Calculated properties

1. Fm3̄m PbSe(100) on top of Amm2 BaTiO₃(100): r²SCAN+rVV10 with HSE06 band edges VBM of PbSe relative to BaTiO₃ 2.75 eV
2. I-42d ZnSnP2(100) on Fd-3m Si(100), fit 3: r²SCAN+rVV10 with HSE06 band edges (remark: this method missed its lab check) VBM of ZnSnP₂ relative to Si 0.06 eV, CBM of ZnSnP₂ relative to Si 0.66 eV
3. Cmc2₁ K₂S₃(110) on top of R3m Sb₂TeSe₂(0001): r²SCAN+rVV10 with HSE06 band edges VBM of K₂S₃ relative to Sb₂TeSe₂ 0.230 eV, CBM of K₂S₃ relative to Sb₂TeSe₂ 2.09 eV
4. P4₂/mnm MnF₂(100) on top of Pm3̄m SrTiO₃(110): r²SCAN+rVV10 with HSE06 band edges VBM of MnF₂ relative to SrTiO₃ 0.13 eV, CBM of MnF₂ relative to SrTiO₃ 1.61 eV